r²SCAN run on strontium aluminum tin hydride (SrAlSnH) (P3m1) finished: volume of the conventional unit cell = 89.56 Å³, number of atoms in the cell = 4
SevenNet-0+D3(BJ) (machine-learned potential) run on C₆H₆N₂O₄Se (Cc) finished: volume of the conventional unit cell (Z = 4) = 817.9 Å³
BEEF-vdW run on C₁₀H₄Cl₅NO₂S (P1̄) finished: volume of the conventional unit cell (46 atoms) = 771.8 Å³, volume per atom = 16.78 Å³
SevenNet-0+D3(BJ) (machine-learned potential) run on Zn2CdSe3 (Cmc21) finished: volume of the conventional unit cell = 590.3 Å³, number of formula units Z = 4